We ran SevenNet-l3i5 (machine-learned potential) on orthorhombic Pt3Zn3SnSb [#25] and found that its unit cell volume (Z = 1) is 137.6 Å³.
When perovskite YScO3 is calculated with MACE-MPA-0 (machine-learned potential), the cell volume (20 atoms) is 250.6 Å³.
When Sc2SbTe [R-3m] is calculated with r²SCAN, the unit cell volume (hexagonal axes) is 307.7 Å³ and the number of formula units Z is 3.
We ran r²SCAN on tetragonal LaRhAsO [#129] and found that its unit cell volume (8 atoms) is 146.2 Å³.
We ran r²SCAN on orthorhombic YNiBeB [#19] and found that its unit-cell volume is 201.3 Å³ and its number of formula units Z is 4.
We ran r²SCAN+U+rVV10 on monoclinic V2WO7 [#14] and found that its conventional cell volume (40 atoms) is 420.4 Å³.
We ran PET-OMat-S (machine-learned potential) on trigonal In5AlN6 [#156] and found that its conventional cell volume (12 atoms) is 181.9 Å³.
When CaPb3 [Pm-3m] is calculated with PET-OMAD-S (machine-learned potential), the volume of the conventional unit cell is 115.0 Å³ and the number of formula units Z is 1.
When Pt4Cu3 [I4/mmm] is calculated with EAM (force field), the cell volume V is 185.8 Å³ and the number of atoms in the cell is 14.
We ran r²SCAN on triclinic TlSr2OsO6 [#1] and found that its unit cell volume (Z = 2) is 306.0 Å³.
We ran MACE-MPA-0 (machine-learned potential) on HfCoSi [I4/mmm] and found that its cell volume is 177.5 Å³ and its number of formula units Z is 4.
We ran r²SCAN on rhombohedral CdTl4Sb4Se [#160] and found that its cell volume (hexagonal axes, Z = 3) is 1077 Å³.
When Sc3Ge [P42/n] is calculated with r²SCAN+rVV10, the volume of the conventional unit cell is 695.4 Å³ and the number of formula units Z is 8.
When monoclinic Fe2Rh3O8 [#12] is calculated with r²SCAN+U, the conventional cell volume (Z = 2) is 303.9 Å³.
We ran r²SCAN+rVV10 on orthorhombic Hf6Ag5Au [#35] and found that its unit cell volume (24 atoms) is 456.9 Å³.
When Pb2SnGe [P-4m2] is calculated with LAK, the unit cell volume is 153.8 Å³ and the number of formula units Z is 1.
When monoclinic In2AlAsSb2 [#8] is calculated with PBE, the unit cell volume (Z = 4) is 766.7 Å³.
We ran r²SCAN on tetragonal Nb5Ir4Pt [#123] and found that its unit cell volume is 159.1 Å³ and its number of formula units Z is 1.
When rhombohedral LiCaYIr3 [#160] is calculated with r²SCAN, the unit cell volume (hexagonal axes) is 316.1 Å³ and the number of atoms in the cell is 18.
We ran Stillinger-Weber (force field) on trigonal Zn2SSe [#156] and found that its unit cell volume is 341.2 Å³ and its number of formula units Z is 4.
When orthorhombic Hf3TiRu2 [#38] is calculated with PBEsol, the volume of the unit cell is 207.1 Å³ and the number of atoms in the cell is 12.
We ran r²SCAN on tetragonal BaSr3CaZn [#139] and found that its volume of the conventional unit cell (Z = 4) is 1106 Å³.
We ran HSEsol on Rb2Pb2O3 [I213] and found that its volume of the unit cell is 649.3 Å³ and its number of formula units Z is 4.
When pyrochlore Y2Ti2O7 [#227] is calculated with B3LYP, the unit-cell volume is 1045 Å³ and the number of formula units Z is 8.
We ran PBEsol on hexagonal FeIr2Ni [#187] and found that its unit cell volume (Z = 1) is 49.95 Å³.
We ran HSE12s on cubic MnIrCoSn [#216] and found that its unit-cell volume (Z = 4) is 246.3 Å³.
We ran PET-OMat-S (machine-learned potential) on rhombohedral Ir2RhAl4 [#166] and found that its unit cell volume (hexagonal axes) is 316.6 Å³ and its number of formula units Z is 3.
When monoclinic Ca2WO5 [#14] is calculated with r²SCAN, the unit cell volume (32 atoms) is 410.6 Å³ and the volume per atom is 12.83 Å³.
We ran GFN1-xTB (tight binding) on orthorhombic SnSiGe2 [#25] and found that its unit cell volume is 102.2 Å³, its number of formula units Z is 1 and its volume per atom is 25.54 Å³.
We ran MACE-MPA-0 (machine-learned potential) on monoclinic PtCo2NiSi8 [#12] and found that its unit cell volume is 332.7 Å³, its number of atoms in the cell is 24 and its volume per atom is 13.86 Å³.
When tetragonal Mn3Pt4Al [#139] is calculated with r²SCAN, the unit cell volume (Z = 2) is 234.4 Å³.
We ran vdW-DF on tetragonal LuGaH4F2 [#139] and found that its volume of the conventional unit cell is 245.5 Å³ and its number of atoms in the cell is 16.